Simulation summary

r²SCAN gives FePd6Cu [P4/mmm] an interband ε2 at 0.5 eV of 38, an interband ε2 at 0.75 eV of 48, an interband ε2 at 1 eV of 50, an interband ε2 at 1.25 eV of 46, an interband ε2 at 1.5 eV of 38 and an interband ε2 at 2 eV of 23.

r²SCAN gives HfMnRuTa [P4mm] an interband ε2 at 0.5 eV of 49, an interband ε2 at 0.75 eV of 18, an interband ε2 at 1 eV of 17, an interband ε2 at 1.25 eV of 18, an interband ε2 at 1.5 eV of 19 and an interband ε2 at 2 eV of 27.

r²SCAN predicts that Bi2CNTi4 [P-3m1] has an interband ε2 at 0.5 eV of 41, an interband ε2 at 0.75 eV of 41, an interband ε2 at 1 eV of 38, an interband ε2 at 1.25 eV of 32, an interband ε2 at 1.5 eV of 25 and an interband ε2 at 2 eV of 17.

r²SCAN gives BaGaSn [P-6m2] an interband ε2 at 0.5 eV of 0.20, an interband ε2 at 0.75 eV of 11, an interband ε2 at 1 eV of 16, an interband ε2 at 1.25 eV of 10, an interband ε2 at 1.5 eV of 11 and an interband ε2 at 2 eV of 19.